Simulation summary

According to r²SCAN+rVV10, Ba2P7Cl [P21/m] has a bulk modulus of 34 GPa.

At the r²SCAN level, Ca2YNi4Ga2 [C2/m] shows an ε2^inter(3 eV) of 8.1 and an ε2^inter(5 eV) of 5.2.

According to r²SCAN+U and HSE06, Li2CoSiO4 [Pna21] has a strongest IR peak position of 897 cm-1, a band strength A of the most intense IR absorption of 665 km/mol, a sum of IR intensities of 4615 km/mol and a highest polar LO phonon frequency of 1013 cm-1.

At the r²SCAN+rVV10 shifted to the HSE06 gap level, Cr2Te2Se [R-3m] shows an ordinary index no at 589 nm (E ⊥ c) of 4.78 and a refractive index nc at 589 nm of 3.82.